DFT results

Task: estimate the DFT (r2SCAN) result for monoclinic TmYO₂(OH)₂ [Pm].
Answer: electron effective mass along b 0.42 m_e, conduction-band effective mass 8° off the bc-plane normal 0.52 m_e and electron effective mass me* at 8° from c 0.58 m_e

Task: estimate the r2SCAN+rVV10 result for V₂B₃(010) (Cmcm) deposited on 4H SiC(101̄0) (remark: this method failed a lab check: work of separation).
Answer: work of interfacial separation 4.25 J/m^2

Q: What does r2SCAN+rVV10 give for a-Ti-Zr-O (cation ratio Ti:Zr = 85:15) (remark: a learned potential made the glass)?
A: The specific heat capacity in the harmonic approximation at 100 K is 0.220 J g⁻¹ K⁻¹, the specific heat capacity in the harmonic approximation at 150 K is 0.364 J g⁻¹ K⁻¹, the specific heat capacity in the harmonic approximation at 200 K is 0.480 J g⁻¹ K⁻¹, the specific heat capacity in the harmonic approximation at 250 K is 0.567 J g⁻¹ K⁻¹, the specific heat capacity in the harmonic approximation at room temperature is 0.631 J g⁻¹ K⁻¹ and the specific heat capacity in the harmonic approximation at 400 K is 0.714 J g⁻¹ K⁻¹.

Task: estimate the hybrid DFT (HSE06) result for monoclinic Mg₅CdO₆ [C2/m].
Answer: calculated smallest direct gap 5.01 eV and calculated band gap including spin-orbit coupling 4.55 eV

Task: estimate the r2SCAN shifted to the HSE06 gap result for Cm2O2(SO4) [C2/c].
Answer: threshold energy for direct absorption of 1 per micrometer 6.18 eV, calculated excess of the optical onset over the energy gap 0.24 eV, threshold energy for direct absorption of 10 per micrometer 6.31 eV, α_dir(589 nm) 0.00 per μm and maximum theoretical PV efficiency for a 0.5-micrometer-thick absorber (direct absorption only) 0.0 %

Task: estimate the r2SCAN+rVV10 shifted to the HSE06 gap result for Tl6CdI2Br6 [Fm-3m].
Answer: n(0) 2.14, ion-clamped dielectric constant 4.58, refractive index at a wavelength of 589 nm 2.26, Abbe number Vd 12, threshold energy for direct absorption of 1 per micrometer 3.21 eV and calculated excess of the optical onset over the energy gap 0.14 eV

Q: What does DFT (r2SCAN) give for monoclinic La₄IrCu [P2₁/m]?
A: The real part of the dielectric constant at a wavelength of 633 nm is -9.9 and the dielectric loss factor ε″ at 633 nm wavelength is 15.

Task: estimate the DFT (r2SCAN) result for orthorhombic Hf₂Zn₃In [Fmmm].
Answer: cell volume per atom 18 Å³/atom